According to PBEsol, Co3Zn2Pb [P-3m1] has a unit cell volume (6 atoms) of 77.48 Å³ and a volume per atom of 12.91 Å³.